formula & space group & case & theory & remark & result \\
\hline
monoclinic Ge2O6Si & C2/c & point defect Vac_O, site 8f at 0.25 0.05 0.71 & hybrid DFT (HSE06) & further charges may be stable & (2+/0) thermodynamic transition level above the valence band edge 1.63 eV; (2+/0) thermodynamic transition level below the conduction band edge 4.27 eV \\
DyNbO4 & I41/a & O vacancy & r²SCAN with HSE06 band edges & further charges may be stable; 4f levels left out & (2+/+) thermodynamic transition level above the valence band edge 3.23 eV; (2+/+) thermodynamic transition level below the conduction band edge 2.23 eV; (+/0) thermodynamic transition level above the valence band edge 4.02 eV; (+/0) thermodynamic transition level below the conduction band edge 1.44 eV \\
orthorhombic SnTe & Pnma & point defect Vac_Sn & r²SCAN+rVV10 with HSE06 band edges & - & (0/−) thermodynamic transition level above the valence band edge 0.00 eV; (0/−) thermodynamic transition level below the conduction band edge 0.46 eV; (−/2−) thermodynamic transition level above the valence band edge 0.01 eV; (−/2−) thermodynamic transition level below the conduction band edge 0.46 eV \\
A-type La2O3 & - & Ge_La-Hf_La pair & DFT (r2SCAN) & the host may rearrange around Ge_La–Hf_La(0); the host may rearrange around Ge_La–Hf_La(-2) & (0/2−) thermodynamic transition level above the valence band edge 3.66 eV \\
ZnSb2O6 & P42/mnm & interstitial Zn & r²SCAN with HSE06 band edges & further charges may be stable & (2+/+) thermodynamic transition level above the valence band edge 2.67 eV; (2+/+) thermodynamic transition level below the conduction band edge 0.10 eV; (+/0) thermodynamic transition level above the valence band edge 2.74 eV; (+/0) thermodynamic transition level below the conduction band edge 0.02 eV \\
orthorhombic AgBaO9P3 & P212121 & point defect Ba_Ag & r²SCAN with HSE06 band edges & - & (+/−) thermodynamic transition level above the valence band edge 3.68 eV \\
wurtzite AlN & - & B_Al-Mg_Al pair & PBE0 & - & (+/0) thermodynamic transition level above the valence band edge 0.60 eV; (0/−) thermodynamic transition level above the valence band edge 1.75 eV \\
monoclinic BCuSSe & Cc & point defect Vac_S & DD-RSH-CAM & - & (2+/0) thermodynamic transition level above the valence band edge 0.73 eV; (2+/0) thermodynamic transition level below the conduction band edge 1.95 eV; (0/−) thermodynamic transition level above the valence band edge 1.36 eV; (0/−) thermodynamic transition level below the conduction band edge 1.32 eV; (−/2−) thermodynamic transition level above the valence band edge 2.12 eV; (−/2−) thermodynamic transition level below the conduction band edge 0.56 eV \\